Calculated properties

Crystal  Space group  Method  Result
KAg3S2  P-3m1  HSE  unit cell volume (Z = 1) 178.6 Å³; volume per atom 29.77 Å³
zircon-type YAsO4  I41/amd  PET-OMAD-S (machine-learned potential)  volume of the unit cell (Z = 4) 316.8 Å³
HgCdSSe  No. 156  PET-OMat-S (machine-learned potential)  cell volume 341.3 Å³; number of formula units Z 3
L21 GaNi<sub>2</sub>Ti  -  r²SCAN  volume of the unit cell (16 atoms) 198.6 Å³; volume per atom 12.41 Å³